Simulation summary

With DFT (PBEsol), we obtain for YTiIr2Al (I-4m2) a volume of the unit cell of 180.8 Å³ and a number of atoms in the cell of 10. With r2SCAN meta-GGA, we obtain for YMnSi (P4/nmm) a unit cell volume (6 atoms) of 116.0 Å³. Calculations on K2ZrO3 (Pnma) with r2SCAN meta-GGA yield a conventional cell volume of 427.0 Å³ and a number of formula units Z of 4. With rev-vdW-DF2, we obtain for Ti3STe5 (P3m1) a conventional cell volume (9 atoms) of 228.2 Å³. Calculations on CsNO3 (Pmmn) with r2SCAN meta-GGA yield a cell volume (10 atoms) of 175.5 Å³. With PET-OMat-S (machine-learned potential), we obtain for Ru6Cd5P (Immm) a cell volume (Z = 2) of 397.9 Å³. With PET-MAD-S 1.6 (machine-learned potential), we obtain for Hf6C (P-31m) a unit-cell volume (7 atoms) of 141.6 Å³. Calculations on In5GaPAs5 (Cm) with WC yield a unit cell volume of 653.9 Å³ and a number of atoms in the cell of 24. Calculations on Sr2PdPtN2 (Pmmm) with r2SCAN meta-GGA yield a conventional cell volume of 112.8 Å³ and a number of formula units Z of 1. Calculations on K2Mg2PBi (P4mm) with r2SCAN meta-GGA yield a unit cell volume of 174.5 Å³, a number of formula units Z of 1 and a volume per atom of 29.08 Å³. With DFT (PBE), we obtain for InAlP2 (P3m1) a conventional cell volume of 93.95 Å³ and a number of formula units Z of 1. With r2SCAN meta-GGA, we obtain for Gd6RuBi2 (P-62m) a volume of the conventional unit cell of 257.8 Å³, a number of atoms in the cell of 9 and a volume per atom of 28.64 Å³. With DFT-LDA, we obtain for Pd7Ir (Fm-3m) a volume of the unit cell (Z = 4) of 452.1 Å³ and a volume per atom of 14.13 Å³. With DFT (PBEsol), we obtain for Y3CoO (P4/mbm) a cell volume V (10 atoms) of 190.0 Å³. Calculations on PtGe2 (P21/c) with DFT (PBEsol) yield a unit-cell volume (12 atoms) of 217.7 Å³ and a volume per atom of 18.14 Å³. Calculations on HfPtTe4 (P2/m) with rVV10 yield a conventional cell volume (Z = 1) of 179.5 Å³ and a volume per atom of 29.91 Å³. Calculations on ordered InCl0.5I0.5 (Amm2) with rVV10 yield a volume of the unit cell (8 atoms) of 275.5 Å³. With r2SCAN meta-GGA, we obtain for SrBe2PAs (I4mm) a volume of the conventional unit cell of 177.2 Å³ and a number of atoms in the cell of 10. With MACE-MPA-0 (machine-learned potential), we obtain for PtZn2Ge (P63/mmc) a unit cell volume (Z = 2) of 130.4 Å³. Calculations on KNaCuS2 (Cmc21) with PET-OMAD-S (machine-learned potential) yield a unit-cell volume of 429.6 Å³, a number of formula units Z of 4 and a volume per atom of 21.48 Å³. With DFT (PBEsol), we obtain for Sc3Al2N5 (I4/mmm) a volume of the conventional unit cell of 204.2 Å³ and a number of atoms in the cell of 20. Calculations on cubic CsPbI3 with SevenNet-0 (machine-learned potential) yield a volume of the conventional unit cell (5 atoms) of 261.8 Å³ and a volume per atom of 52.35 Å³. With Stillinger-Weber (force field), we obtain for CdHg4S5 (I-4m2) a volume of the conventional unit cell of 501.5 Å³, a number of formula units Z of 2 and a volume per atom of 25.07 Å³. With HISS, we obtain for Ru2CoCu (R-3m) (remark: doubtful) a cell volume (hexagonal axes, 12 atoms) of 159.0 Å³ and a volume per atom of 13.25 Å³. With r2SCAN meta-GGA, we obtain for Cr2FeC2 (Cmcm) a cell volume of 180.0 Å³ and a number of formula units Z of 4. With DFT (PBEsol), we obtain for AlIn2Ga3As6 (P31m) a volume of the unit cell (Z = 1) of 295.0 Å³ and a volume per atom of 24.58 Å³. With r2SCAN meta-GGA, we obtain for Rb2BaTa2O7 (I4/mmm) a cell volume V (Z = 2) of 369.6 Å³. With PET-OMat-S (machine-learned potential), we obtain for wurtzite ZnS a unit cell volume (4 atoms) of 80.90 Å³. With PET-OMAD-S+D3(BJ) (machine-learned potential), we obtain for CdPSe3 (R-3) a conventional cell volume (hexagonal axes, 30 atoms) of 674.0 Å³. Calculations on Li3As (P63/mmc) with PET-MAD-S 1.6+D3(BJ) (machine-learned potential) yield a unit cell volume (Z = 2) of 122.6 Å³. With DFT (PBEsol), we obtain for Al2PBi (Pmc21) a cell volume V (Z = 2) of 203.9 Å³. With BEEF-vdW, we obtain for In3Ga4P3Sb4 (R3m) a volume of the conventional unit cell (hexagonal axes, Z = 3) of 1221 Å³.